We ran r²SCAN on Sr2FeH6 [Fm-3m] and found that its calculated direct band gap is 1.92 eV. We ran r²SCAN on Co2(CN2)3 [R-3c] and found that its mean atomic volume is 9.7 Å3/atom. We ran r²SCAN on Cu6GeWS8 [F-43m] and found that its density ρ is 4.91 g/cm3, its formation energy ΔEcp relative to the most competing phases is -12 meV per atom and its crystal binding energy relative to isolated atoms is 4.16 eV/atom. Measurements on Cu6GeWS8 (catamarcaite, hexagonal, P63mc) find a density of 4.892 g/cm³ (calculated from X-ray cell). We ran PBE on cubic perovskite LaScO3 [Pm-3m] and found that its density ρ is 5.71 g/cm3, its formation energy ΔEcp relative to the most competing phases is 195 meV per atom and its crystal binding energy relative to isolated atoms is 6.86 eV/atom. When LaScO3 (perovskite, Pnma) is measured, the density is 5.786 g/cm³ (from unit-cell volume).